ferroelectric tin thiohypodiphosphate was studied in rVV10, where its volume of the conventional unit cell equals 472.8 Å³ and its number of formula units Z equals 2.

SnGeSe2 (Pmc2_1) was studied in r²SCAN+rVV10, where its volume of the conventional unit cell equals 202.4 Å³ and its number of formula units Z equals 2.

Within DFT-r2SCAN, La3ScS (Pm-3m) is found to have a volume of the conventional unit cell (5 atoms) of 173.7 Å³.

Within DFT-PBEsol, LaHfNO2 (Pmma) is found to have a volume of the conventional unit cell (10 atoms) of 139.0 Å³.

Within rev-vdW-DF2, S (R-3m) is found to have a volume of the conventional unit cell (hexagonal axes, 6 atoms) of 127.3 Å³ and a volume per atom of 21.22 Å³.

Bi2InSe4I (C2/m) was studied in HSEsol, where its volume of the conventional unit cell (16 atoms) equals 461.9 Å³.

Within PET-OMAD-S (machine-learned potential), B20 NiSi (P213) is found to have a volume of the conventional unit cell (8 atoms) of 89.33 Å³.

Within AM05, Sc5Sb4Se (I4/m) is found to have a volume of the conventional unit cell (Z = 2) of 470.8 Å³.

Cs2PdTeO6 (P-3m1) was studied in DFT-r2SCAN, where its volume of the conventional unit cell equals 192.2 Å³, its number of formula units Z equals 1 and its volume per atom equals 19.22 Å³.

Within DFT-PBEsol, titanium monoselenide (TiSe) (Pnma) is found to have a volume of the conventional unit cell (8 atoms) of 134.4 Å³ and a volume per atom of 16.80 Å³.

Bi2Mg4O9 (P-3c1) was studied in DFT-r2SCAN, where its volume of the conventional unit cell (30 atoms) equals 344.4 Å³.

Within PET-OMAD-S (machine-learned potential), CaNiF6 (R-3) is found to have a volume of the conventional unit cell (hexagonal axes) of 311.7 Å³, a number of atoms in the cell of 24 and a volume per atom of 12.99 Å³.